| formula | space group | method | result |
|---|---|---|---|
| Ba2NiSi | Pmmn | r2SCAN, from the Fermi surface | average Drude plasma frequency 3.05 eV |
| TiNb2Re | Fm-3m | r2SCAN, from the Fermi surface | average Drude plasma frequency 7.32 eV |
| Y5Ge3 | P6_3/mcm | PBEsol, from the Fermi surface | average Drude plasma frequency 1.66 eV |
| MnCu2P2 | P-3m1 | r2SCAN, from the Fermi surface | average Drude plasma frequency 5.59 eV |
| FeNi3H | Pm-3m | r2SCAN, from the Fermi surface | average Drude plasma frequency 3.90 eV |
| YPd5Al2 | I4/mmm | r2SCAN, from the Fermi surface | average Drude plasma frequency 4.10 eV |
| Ni3CdSnS2 | R-3m | r2SCAN, from the Fermi surface | average Drude plasma frequency 2.25 eV |
| Sc6Nb2C5 | R-3m | a sum over the Fermi surface (r2SCAN on LDA's structure, without spin-orbit coupling) | average Drude plasma frequency 3.36 eV; smallest principal value of the plasma frequency tensor 0.71 eV; ω_p (maximum over directions) 4.08 eV; √⟨v_F²⟩ 3.77 10⁵ m/s; resistivity × mean free path (ρλ) 18.7 10⁻¹⁶ Ω m²; ρλ along the best axis 12.7 10⁻¹⁶ Ω m² |